Simulation summary

NiIrSi$_{4}$ [R$\bar{3}$m], (11$\bar{2}$0) surface plane, 7.8 Å film by rev-vdW-DF2 → average DOS within approximately ±0.2 eV of the Fermi level 0.405 states/eV per atom
ZnCaGeH [P4/nmm], on the lattice of CaNiGeH by BEEF-vdW → average DOS within approximately ±0.2 eV of the Fermi level 0.276 states/eV per atom